Computed values

r2SCAN gives the (11-20) face of NaCs2C6N9 (space group P6_3/m, No. 176) (N-terminated, with N, 4 C (out of C4N4), 4 N (out of C4N4) and N beneath) a position of filled surface states above the valence band edge of 0.66 eV and an azimuthally averaged tensile surface stress of -0.1 N/m.

r2SCAN gives the (100) surface of Mg2Si2AsP3 (space group C2) (ending in half a plane of P over MgSi) a position of filled surface states above the valence band edge of 0.84 eV, an empty surface state depth below EC of 0.41 eV and an azimuthally averaged tensile surface stress of 1.3 N/m.